Calculated properties

When NbTaTe$_{8}$ [No. 89] is calculated with LAK, the conventional cell volume is 319.6 Å³, the number of formula units Z is 1 and the volume per atom is 31.96 Å³.
When TiNi2Pt [P4/mmm] is calculated with PET-MAD-S 1.6 (machine-learned potential), the unit cell volume (4 atoms) is 50.81 Å³.
We ran DFT (r2SCAN) on Ag$_{3}$SeS [No. 2] and found that its unit cell volume is 217.2 Å³ and its number of atoms in the cell is 10.
When ordered In$_{0.875}$Ga$_{0.125}$Sb [No. 115] is calculated with DFT-PBEsol, the volume of the unit cell is 542.5 Å³, the number of atoms in the cell is 16 and the volume per atom is 33.90 Å³.